| Crystal | Space group | Theory | Result |
|---|---|---|---|
| Al5P4As | Cm | r2SCAN meta-GGA | cell volume (20 atoms) 419.9 Å³ |
| Mo1 Nb1 V2 | P4/mmm | r2SCAN+SOC | cell volume (4 atoms) 59.91 Å³ |